DFT results

Formula; Space group; Method; Conventional cell volume [Å³]; Number of atoms in the cell
Sc2Rh4InAl; No. 123; BEEF-vdW; 128.6; 8